Calculations on CuMnBr₃ in P2₁/m with r2SCAN+U+rVV10 yield an energy separation to the next valence band of the same spin of 0.01 eV.